{"compound": "CsBi(SeO₄)₂", "space_group": "No. 148", "method": "DFT (r2SCAN)", "field gradient Vzz (Cs) [×10²¹ V/m²]": 7.30, "field gradient's asymmetry (Cs)": 0.00, "quadrupole coupling size (Cs) [MHz]": 0.605, "highest NQR line (Cs) [MHz]": 0.130, "field gradient Vzz (Bi) [×10²¹ V/m²]": -2.81, "field gradient's asymmetry (Bi)": 0.00}
{"compound": "intermetallic La₅MgCo₂", "space_group": "No. 71", "method": "DFT (r2SCAN)", "field gradient Vzz (Mg) [×10²¹ V/m²]": 0.80, "field gradient's asymmetry (Mg)": 0.85, "quadrupole coupling size (Mg) [MHz]": 3.83, "highest NQR line (Mg) [MHz]": 1.04, "field gradient Vzz (Co) [×10²¹ V/m²]": 1.93, "field gradient's asymmetry (Co)": 0.02}
{"compound": "cesium yttrium beryllium fluoride (CsYBe₂F₈)", "space_group": "No. 155", "method": "DFT (r2SCAN)", "field gradient Vzz (Be) [×10²¹ V/m²]": -0.40, "field gradient's asymmetry (Be)": 0.00, "quadrupole coupling size (Be) [MHz]": 0.510, "highest NQR line (Be) [MHz]": 0.255}
{"compound": "barium fluoride (BaF₄)", "space_group": "No. 11", "method": "DFT (r2SCAN)", "field gradient Vzz (Ba) [×10²¹ V/m²]": -1.97, "field gradient's asymmetry (Ba)": 0.02, "quadrupole coupling size (Ba) [MHz]": 11.3, "highest NQR line (Ba) [MHz]": 5.64}
{"compound": "SrCuZnF6", "space_group": "C2", "method": "r2SCAN+U", "field gradient Vzz (Sr) [×10²¹ V/m²]": -2.90, "field gradient's asymmetry (Sr)": 0.17, "quadrupole coupling size (Sr) [MHz]": 21.4, "highest NQR line (Sr) [MHz]": 3.56, "field gradient Vzz (Cu) [×10²¹ V/m²]": 29.5, "field gradient's asymmetry (Cu)": 0.00}
{"compound": "calcium hafnate", "space_group": "No. 167", "method": "DFT (r2SCAN)", "field gradient Vzz (Ca) [×10²¹ V/m²]": 4.80, "field gradient's asymmetry (Ca)": 0.00, "quadrupole coupling size (Ca) [MHz]": 4.73, "highest NQR line (Ca) [MHz]": 1.01, "field gradient Vzz (Hf) [×10²¹ V/m²]": 7.03, "field gradient's asymmetry (Hf)": 0.00}
{"compound": "beta-copper hypophosphite", "method": "r2SCAN+rVV10", "field gradient Vzz (Cu) [×10²¹ V/m²]": -14.1, "field gradient's asymmetry (Cu)": 0.05, "quadrupole coupling size (Cu) [MHz]": 74.9, "highest NQR line (Cu) [MHz]": 37.5, "field gradient Vzz (P) [×10²¹ V/m²]": -2.06, "field gradient's asymmetry (P)": 0.69}
{"compound": "intermetallic Ba₂Au₅Ga₂", "space_group": "No. 123", "method": "DFT (r2SCAN)", "field gradient Vzz (Ga) [×10²¹ V/m²]": 6.60, "field gradient's asymmetry (Ga)": 0.00, "quadrupole coupling size (Ga) [MHz]": 27.3, "highest NQR line (Ga) [MHz]": 13.6}